{"formula": "Al5AgSc6", "sg": "Cmmm", "xc": "r²SCAN", "maximum ρλ over the transport axes [×10⁻¹⁶ Ω m²]": 23.2}
{"formula": "Nb3Rh", "sg": "Pm-3n", "xc": "r²SCAN", "electron–phonon coupling constant λ": 0.43, "partial λ of the lowest three phonon branches relative to λ_tot [%]": 11, "SC transition temperature (Tc) [K]": 0.54, "Tc (anisotropic) [K]": 0.60, "McMillan superconducting critical temperature [K]": 0.59, "Tc (Allen-Dynes) [K]": 0.60, "experiment": "superconducting temperature = 2.6 K (A15, highest reported, composition may deviate from 3:1)"}
{"formula": "BaP10", "sg": "Cmc21", "case": "Ge-for-P substitution (Ge_P), position 4a, x/a = 0, y/b = 0.41, z/c = 0.22", "xc": "r2SCAN with HSE06 band edges", "ZPL (e⁻ capture at q = 0) [eV]": 1.11, "lattice relaxation energy for electron capture by the 0 charge state [eV]": 0.34, "mean energy of the phonons coupled to electron capture by a center of charge 0 [meV]": 24, "Huang–Rhys factor S (lower bound, electron capture, q = 0)": 14.2, "classical barrier for nonradiative electron capture in the 0 charge state [eV]": 0.44, "emission peak energy for radiative electron capture in charge state 0 [eV]": 0.77}
{"formula": "Cu2Pd8Si", "sg": "C2/m", "xc": "r²SCAN", "reflectance at 450 nm [%]": 58, "reflectance at 550 nm [%]": 61, "reflectance at 633 nm [%]": 63, "reflectance at 650 nm [%]": 63}
{"formula": "PtMoTi2", "sg": "P4/mmm", "xc": "r²SCAN", "computed band gap Eg [eV]": 0.0}
{"formula": "InZnAg2S4", "sg": "I-4", "xc": "r²SCAN", "absorption cross section per particle volume (C_abs/V) for a small sphere immersed in water, 400 to 700 nm [μm²/μm³]": 2.5, "absorption cross section per particle volume (C_abs/V) for a small sphere immersed in water, 700 to 1350 nm [μm²/μm³]": 16}
{"formula": "BiAsTe3", "sg": "P21/m", "case": "p-type transport", "xc": "r2SCAN + SOC", "remark": "The undoped crystal's own electrons and holes change the coefficient by 10 μV/K or more up to 10¹⁸ per cm³ at 300 K, up to 10²⁰ at 600 K and up to 10²⁰ at 900 K, and the second set's often at heavier doping and lower temperature too. Those values, of which some even have their sign reversed, hang on the gap, and on giving electrons and holes the same relaxation time. r2SCAN usually makes a gap too narrow. HSE06 gives these bands a gap of 0.40 eV", "largest ratio of power factor to scattering time at 300 K [×10¹⁰ W/(m K² s)]": 17, "largest ratio of power factor to scattering time at 600 K [×10¹⁰ W/(m K² s)]": 31, "largest ratio of power factor to scattering time at 900 K [×10¹⁰ W/(m K² s)]": 37}
{"formula": "CrLiCs2H6", "sg": "P-3m1", "case": "moments aligned ferromagnetically", "xc": "HSE", "largest on-site spin moment [μ_B]": 2.119}